## Sn3GeSi2 (space group Cm)
PET-OMat-S (machine-learned potential) results
unit cell volume: 340.3 Å³
number of formula units Z: 2

## TaNbS5 (space group Pm)
GGA-PBE results
unit cell volume (7 atoms): 173.3 Å³

## rhombohedral TiVC2 (space group R-3m, No. 166)
LAK results
unit-cell volume (hexagonal axes, 12 atoms): 116.2 Å³
volume per atom: 9.686 Å³

## monoclinic Sr2BiTaO6 (space group P21/c, No. 14)
vdW-DF-C09 results
unit cell volume: 297.3 Å³
number of formula units Z: 2